4H-SnSe<sub>2</sub> by optB88-vdW => lowest optical phonon frequency at Γ (imaginary shown as negative) 22.56 cm^-1
orthorhombic ZrTaN<sub>3</sub> [Ibca], double counting: following, bands: r2scan, kelvin: 600 by r²SCAN+DMFT at 600 K => smaller of the magnetic-ion shares of the valence and conduction band edge states in DMFT, taken as 0 when no gap exists or a wide band sets it 0.00 %
Sr2RhTeO6 [C2/m] by HSE => theoretical minimum direct band gap 2.37 eV
trigonal BiMn<sub>2</sub>O<sub>6</sub> (0001) surface [P-31m] by r²SCAN => surface energy γ 0.80 J/m²